Simulation summary

LiMgAs (P4/nmm) by DFT-PBEsol → conventional cell volume (6 atoms) 103.2 Å³
potassium trifluoromanganate (P4/mmm, #123) by PET-OMat-S (machine-learned potential) → conventional cell volume (5 atoms) 77.46 Å³
Ba8Mn8O23 (Cm) by r²SCAN+U → conventional cell volume 1062 Å³, number of atoms in the cell 78
C₁₀H₁₂ClCuNO₄ (P1̄, #2) by r²SCAN+rVV10 → conventional cell volume (58 atoms) 552.7 Å³, volume per atom 9.530 Å³